Calculated properties

When tetragonal ScGaAl2N4 (P-42m) (+1.2% biaxial strain in the (001) plane) is calculated with DFT (PBEsol), the transverse wave speed cT in a polycrystalline solid is 4.377 km s⁻¹ and the Debye temperature derived from elastic moduli is 641.9 K.